First-principles data

Formula  Symmetry  Method  Result
Y6WO12  R-3  HSE06  conventional cell volume (hexagonal axes, Z = 3) 765.5 Å³; volume per atom 13.43 Å³
PbGe$_{3}$SSe$_{3}$  Cm  HISS  conventional cell volume 394.8 Å³; number of formula units Z 2